Computed values

[r2SCAN] Y4GaAu3 [Cm]: B0 = 82 GPa
[r²SCAN+rVV10 with HSE06 band edges] tetragonal ZnSnP₂(101)/hexagonal AgCoO₂(10-10) heterojunction: valence band offset ΔEv (positive if lower in AgCoO₂) = 1.07 eV, conduction band offset ΔEc (positive if lower in AgCoO₂) = -0.00886 eV
[r2SCAN] trigonal ZnScInF₆ [P312]: energy separation between the two highest valence bands = 2.26 eV
[DD-r²SCANH with spin-orbit coupling] orthorhombic CsRbGa₂TaO₅(AsO₄) [P2₁2₁2₁]: computed band gap = 7.24 eV